DFT results

compound	space group	system	theory	remark	result
BaCa2GaO4F	I4/mcm	-1% biaxial strain in the (001) plane	HSE06	-	a 6.591 Å; cell parameter along the c axis 11.21 Å; crystal density 5.051 g/cc; mean nearest-neighbour (NN) spacing 2.130 Å; minimum first-shell distance around Ba 2.802 Å; largest Ba–ligand distance in the first coordination shell 2.826 Å
RbAl(SO4)2	P-3m1	-	r2SCAN	-	formation energy relative to the convex hull 35 meV/atom; cohesive energy (E_coh) 4.78 eV atom⁻¹; crystal density 2.93 g/cc
K₂PBr₅	No. 107	-	LDA	without LO-TO splitting	highest-frequency Γ mode without LO–TO splitting 383 1/cm
tetragonal AlInP₂(100) [zincblende (110)]/orthorhombic BaTiO₃(010) heterojunction	-	-	r2SCAN+rVV10 with HSE06 band edges	-	valence band offset ΔEv (positive if lower in the substrate) 3.35 eV; conduction band offset ΔEc (positive if lower in the substrate) 2.03 eV
ordered Mg₀.₅Zn₀.₅TiO₃	No. 146	-	r2SCAN	-	number of electrons in occupied 3d states per Zn atom 9.9; occupied Zn 3d band center relative to the valence band maximum -4.08 eV; number of electrons in occupied 3d states per Ti atom 2.0; occupied Ti 3d band center relative to the valence band maximum -2.88 eV; number of electrons in occupied 2p states per O atom 5.1; occupied O 2p band center relative to the valence band maximum -2.19 eV
ordered K₀.₅Li₀.₅CuSi₂O₅F	No. 2	-	r2SCAN+U	-	crystal density 3.44 g/cc; ΔE vs. competing phases -3 meV/atom
glassy (HfO₂)₀.₈₈(TiO₂)₀.₁₂	-	-	r2SCAN+rVV10	a learned potential made the glass; this method failed its lab check; its conductivities tend to be low	kAF (T = 300 K) 0.867 W/(m·K); thermal diffusivity α at 300 K 0.335 mm²/s
Rb3U2PuO9	P3m1	-	r2SCAN+U	-	shortest U–O distance 2.07 Å; shortest Pu–O distance 2.21 Å; shortest Rb–O distance 3.05 Å
Be15Ge16SbP32	P-4	-	r2SCAN	-	E_form -0.3 eV atom⁻¹
hexagonal close-packed Lu	-	-	r2SCAN	-	ħω_p 3.61 eV; root-mean-square Fermi velocity 4.29 ×10⁵ m/s; ρ0 × λ 16.5 ×10⁻¹⁶ Ω m²; minimum unscreened plasma frequency 3.39 eV; Drude plasma energy (maximum over directions) 4.01 eV; resistivity–mean free path product along the best axis 13.1 ×10⁻¹⁶ Ω m²
Sr₄SnTe₅	No. 166	-	DD-RSH-CAM	-	calculated lowest direct bandgap 2.203 eV
Zr2C	P-31m	-	PBEsol	-	lowest optical phonon frequency at Γ (imaginary shown as negative) 73.05 1/cm
ErYO₂(CN₂)	No. 156	-	r2SCAN	-	m*_DOS (electrons) 0.78 m0; 300 K effective density of conduction-band states NC 1.7e+19 cm⁻³; energy offset of the second conduction band from the first 1.20 eV; valence-band hole effective mass 3.0 m0; hole DOS effective mass 8.3 m0; valence band effective density of states Nv at 300 K 6e+20 cm⁻³
MnPdO4	C2/m	at 600 K	r2SCAN+U+rVV10	-	3rd-order/2nd-order force ratio in percent for thermal displacements with classical statistics 19; 100 × τ_4ph⁻¹/τ_total⁻¹ for heat-carrying modes 8; percentage of κ_lat carried by phonon coherences 1
BaY₂PdO₅	No. 127	at 300 K	r2SCAN	-	lattice thermal conductivity along the a axis within a single 100 nm grain 2.5 W/(m·K); b-axis κph within one 100 nm crystallite 2.5 W/(m·K); phonon thermal conductivity in the c direction inside one 100 nm grain 3.2 W/(m·K)
La₈Ge₅Se	No. 82	-	r2SCAN	-	electronic density of states at the Fermi level N(EF) 0.72 per eV per atom